Simulation summary

| Formula | Space group | Functional | Result |
|---|---|---|---|
| Rh₆MgSi₄ | P6̄m2 | r²SCAN | cell volume V 154.3 Å³; number of formula units Z 1 |
| CuGaSeTe | P4/mmm | PBE | cell volume (Z = 1) 83.84 Å³ |